[r2SCAN with independent particles and HSE06's gap, where absorption reaches 1 per μm] Cu₅In₂Al₃O₁₀ (space group P1̄), gap: HSE06, wavelength: 589, thickness: 500 (remark: by direct transitions alone, 1.42 eV above the indirect gap): threshold energy hν for an absorption coefficient of 1 per micron = 4.05 eV
[r2SCAN+U with independent particles and HSE06's gap, where absorption reaches 1 per μm] Ti₂SiO₅ (space group I4₁/amd), gap: HSE06, wavelength: 589, thickness: 500: threshold energy hν for an absorption coefficient of 1 per micron = 2.60 eV
[r2SCAN+rVV10 with independent particles and HSE06's gap, where absorption reaches 1 per μm] PtBr2F2 (space group Cmmm) (remark: by direct transitions alone, 0.81 eV above the indirect gap): threshold energy hν for an absorption coefficient of 1 per micron = 2.27 eV
[r2SCAN with independent particles and HSE06's gap, where absorption reaches 1 per μm] chalcopyrite CuGaSe₂: threshold energy hν for an absorption coefficient of 1 per micron = 1.44 eV